Computed values

According to r²SCAN+rVV10, Co3Hf3SbTe3 [R3m] has a mass per unit volume of 9.58 g/cm³, a decomposition energy (negative if stable) of 54 meV atom⁻¹ and an atomization energy per atom of 5.18 eV atom⁻¹.
According to r2SCAN meta-GGA, KBaMn2Bi3 [I4/mmm, no. 139] has a mass per unit volume of 6.69 g/cm³, a decomposition energy (negative if stable) of 0 meV atom⁻¹, an atomization energy per atom of 2.86 eV atom⁻¹ and a DOS at EF of 0.07 per eV per atom.
According to DFT (PBEsol), cubic V3Si has a mass per unit volume of 5.971 g/cm³, a mean NN distance of 2.394 Å, a lattice constant a of 4.651 Å and a ⟨dNN⟩ (V site, 14-fold coordination) of 2.703 Å. In experiments on it, the density is 5.67 g/cm³ (X-ray) and a = 4.726 Å (Cr3Si type).
According to r2SCAN meta-GGA, LaLuN2 [R-3m] has a mass per unit volume of 8.97 g/cm³ and an atomization energy per atom of 6.16 eV atom⁻¹.
According to r2SCAN meta-GGA, LiGaAl [Cmmm, no. 65] has a mass per unit volume of 3.65 g/cm³, an atomization energy per atom of 2.85 eV atom⁻¹ and a DOS at EF of 0.258 per eV per atom.
According to r2SCAN meta-GGA, RbFe(SO4)2 [P-3] has a mass per unit volume of 3.24 g/cm³ and an atomization energy per atom of 4.54 eV atom⁻¹.
At the r2SCAN meta-GGA level, UCoC2 [P4/nmm, no. 129] shows a mass per unit volume of 12.06 g/cm³, an atomization energy per atom of 6.52 eV atom⁻¹ and a DOS at EF of 0.58 per eV per atom.
At the r2SCAN meta-GGA level, Mn4Co15Ga4Al14 [R-3m] shows a mass per unit volume of 6.65 g/cm³, a decomposition energy (negative if stable) of 91 meV atom⁻¹, an atomization energy per atom of 4.30 eV atom⁻¹ and a DOS at EF of 0.40 per eV per atom.
According to DFT (PBE), LaTaSiO6 [C2/c, no. 15] has a mass per unit volume of 5.97 g/cm³, a decomposition energy (negative if stable) of 24 meV atom⁻¹ and an atomization energy per atom of 7.02 eV atom⁻¹.
At the r2SCAN meta-GGA level, YCl3 [P63/m, no. 176] shows a mass per unit volume of 3.34 g/cm³, a decomposition energy (negative if stable) of 19 meV atom⁻¹ and an atomization energy per atom of 4.61 eV atom⁻¹. Measurements on YCl3 (C2/m) find a density of 2.67 g/cm³ and a cohesive energy of 4.64 eV per atom (heats of formation).
At the r²SCAN+U level, PbNiTeO6 [R3, no. 146] shows a mass per unit volume of 6.41 g/cm³ and a decomposition energy (negative if stable) of 81 meV atom⁻¹.
At the r2SCAN meta-GGA level, Mo3Be [Pm-3n, no. 223] shows a mass per unit volume of 8.75 g/cm³, a decomposition energy (negative if stable) of 126 meV atom⁻¹ and a DOS at EF of 0.73 per eV per atom. Experimentally, Mo3Be (Pm-3n) has a density of 8.425 g/cm³ (X-ray density).